Fr2CaH4 (space group I4/mmm)
functional: DFT (r2SCAN)
electron effective mass m*: 0.54 m0

Ni13Al2 (space group P-1)
functional: DFT (r2SCAN)
calculated electronic band gap: 0.00 eV

magnesium tin nitride (MgSnN2) (space group I-42d)
functional: hybrid DFT (HSE06)
cell parameter a: 4.821 Å
unit-cell edge length c: 9.539 Å
ρ: 5.124 g/cm3
average nearest-neighbor distance: 2.072 Å

Ba4OBr6 (space group P63mc), free carriers (electrons)
functional: r2SCAN + spin-orbit coupling
thermoelectric power (TEP) at 600 K with doping of 1e+18 per cubic centimetre: -704 μV/K
thermoelectric power (TEP) at 600 K with doping of 1e+19 per cubic centimetre: -506 μV/K
thermoelectric power (TEP) at 600 K with doping of 1e+20 per cubic centimetre: -311 μV/K
thermoelectric power (TEP) at 600 K with doping of 1e+21 per cubic centimetre: -126 μV/K

BaTbAgTe3 (space group Cmcm)
functional: r2SCAN+rVV10 shifted to the HSE06 gap
remark: 4f levels left out
calculated offset of the absorption onset above the band gap: 0.42 eV
E_onset (direct absorption, α = 10/μm): 2.92 eV
α_dir(589 nm): 1.6 per μm
ideal solar cell efficiency for a 0.5 μm thick absorber with direct absorption only: 17.6 %

FeRuRh2 (space group I4/mmm)
functional: DFT (r2SCAN)
number of 3d electrons per iron atom in filled states: 6.4
DOS-weighted average of E − E_F over occupied Fe 3d states: -3.53 eV
number of 4d electrons per ruthenium atom in filled states: 7.3
DOS-weighted average of E − E_F over occupied Ru 4d states: -2.83 eV
number of 4d electrons per rhodium atom in filled states: 8.2
DOS-weighted average of E − E_F over occupied Rh 4d states: -3.10 eV

TiCrFeGa (space group F-43m)
functional: DFT (r2SCAN)
average spin moment per Cr atom including induced moments: 2.99 μB

Ba2Cu2RhF12 (space group P-1)
functional: DFT (r2SCAN)
energy above the convex hull: 0.0 meV/atom
cohesive energy: 4.35 eV per atom
ρ: 5.34 g/cm3